Calculated properties

Within DFT-LDA, orthorhombic LaYSn$_2$ (Amm2, orthorhombic) is found to have a unit cell volume of 225.2 Å³ and a number of formula units Z of 2.
Within r2SCAN+rVV10, orthorhombic CdAlSbS (Pca2$_1$, orthorhombic) is found to have a unit cell volume of 427.2 Å³ and a number of formula units Z of 4.
3R-CuInO$_2$ was studied in PET-MAD-S 1.6 (machine-learned potential), where its volume of the unit cell (hexagonal axes) equals 163.8 Å³, its number of atoms in the cell equals 12 and its volume per atom equals 13.65 Å³.
galena (PbS) was studied in HSE, where its volume of the conventional unit cell equals 212.6 Å³ and its number of formula units Z equals 4.
Within BEEF-vdW, orthorhombic CeNiC$_2$ (Amm2, orthorhombic) is found to have a unit cell volume (8 atoms) of 108.1 Å³.
hexagonal K$_3$As was studied in PET-OMat-S (machine-learned potential), where its conventional cell volume (8 atoms) equals 309.5 Å³.
Within r²SCAN, orthorhombic Sc$_3$Ag (Immm, orthorhombic) is found to have a volume of the conventional unit cell of 178.0 Å³, a number of formula units Z of 2 and a volume per atom of 22.25 Å³.
Within r2SCAN+rVV10, tetragonal LiRhSn$_4$ (I4/mcm, tetragonal) is found to have a unit-cell volume of 495.4 Å³ and a number of atoms in the cell of 24.